Task: estimate the r2SCAN meta-GGA result for cubic PaNi$_{5}$ [F-43m].
Answer: unit cell volume (24 atoms) 310.3 Å³

Task: estimate the DFT (PBEsol) result for Pd5Au [Cmmm].
Answer: unit cell volume (12 atoms) 179.3 Å³ and volume per atom 14.94 Å³

Q: What does r2SCAN+rVV10 give for wilkmanite (trinickel tetraselenide) [C2/m]?
A: The unit cell volume is 233.5 Å³ and the number of formula units Z is 2.

Q: What does PET-OMat-S (machine-learned potential) give for orthorhombic Ca$_{2}$HfNb$_{3}$Ir$_{4}$ [C222]?
A: The unit cell volume is 425.5 Å³, the number of formula units Z is 2 and the volume per atom is 21.28 Å³.

Task: estimate the r2SCAN meta-GGA result for monoclinic Cs$_{3}$Ba(PO$_{4}$)$_{2}$ [C2/m].
Answer: unit cell volume (Z = 2) 556.9 Å³

Q: What does OFR2 give for triclinic AuAsS$_{2}$ [P-1]?
A: The unit cell volume (8 atoms) is 188.4 Å³.

Task: estimate the DFT (PBEsol) result for rhombohedral Li$_{2}$CaPbBr$_{6}$ [R3].
Answer: unit cell volume (hexagonal axes) 833.9 Å³ and number of formula units Z 3

Q: What does r2SCAN+U give for tetragonal FeIrO$_{4}$ [I4$_{1}$md]?
A: The unit cell volume (Z = 4) is 253.7 Å³ and the volume per atom is 10.57 Å³.

Task: estimate the PET-OMAD-S (machine-learned potential) result for alpha-W2C [P-3m1].
Answer: unit cell volume 37.07 Å³, number of formula units Z 1 and volume per atom 12.36 Å³

Q: What does MACE-MPA-0 (machine-learned potential) give for hexagonal manganese telluride (MnTe) [P6$_{3}$/mmc]?
A: The unit cell volume is 95.69 Å³ and the number of formula units Z is 2.

Q: What does r2SCAN+U give for Gd7ScMo6O30 [R-3]?
A: The unit cell volume (hexagonal axes) is 1614 Å³, the number of formula units Z is 3 and the volume per atom is 12.23 Å³.

Task: estimate the DFT (PBE) result for KIO3 [P1].
Answer: unit cell volume 373.8 Å³ and number of formula units Z 4

Q: What does DFT (PBEsol) give for tetragonal CsYCdN$_{2}$ [P-4m2]?
A: The unit cell volume (5 atoms) is 119.8 Å³.

Task: estimate the r2SCAN meta-GGA result for orthorhombic ZrCuGe [Pnma].
Answer: unit cell volume (Z = 4) 193.4 Å³ and volume per atom 16.11 Å³

Task: estimate the r2SCAN meta-GGA result for Na2TiO3 [C2/c].
Answer: unit cell volume (Z = 4) 317.2 Å³ and volume per atom 13.22 Å³

Task: estimate the r2SCAN+rVV10 result for Rb3SmSb2 [Ia-3].
Answer: unit cell volume 4149 Å³ and number of atoms in the cell 96

Task: estimate the Stillinger-Weber (force field) result for Zn6SeSTe4 [I222] (remark: doubtful: it relaxed to a cell whose proportions differ from the given one's by over 8%).
Answer: unit cell volume 591.5 Å³ and number of atoms in the cell 24

Q: What does DFT (PBEsol) give for orthorhombic FeAlF$_{5}$ [Immm]?
A: The unit cell volume (14 atoms) is 164.8 Å³.

Q: What does r2SCAN+rVV10 give for orthorhombic tungsten sulfoselenide (WSeS) [Pnma]?
A: The unit cell volume (Z = 4) is 234.5 Å³.

Task: estimate the DFT (PBEsol) result for Sn2BiScSe2S3 [Cm].
Answer: unit cell volume (Z = 2) 457.7 Å³

Task: estimate the r2SCAN+U result for Na2InPuI6 [R3].
Answer: unit cell volume (hexagonal axes, Z = 3) 1270 Å³ and volume per atom 42.35 Å³

Task: estimate the r2SCAN meta-GGA result for Ac2MgO2 [I4/mmm].
Answer: unit cell volume 281.2 Å³, number of atoms in the cell 10 and volume per atom 28.12 Å³

Q: What does r2SCAN meta-GGA give for monoclinic HfZrSn$_{2}$O$_{8}$ [P2]?
A: The unit cell volume is 145.2 Å³, the number of atoms in the cell is 12 and the volume per atom is 12.10 Å³.

Task: estimate the DFT-LDA result for trigonal LaScNi$_{2}$Al$_{2}$ [P-3m1].
Answer: unit cell volume 106.7 Å³ and number of atoms in the cell 6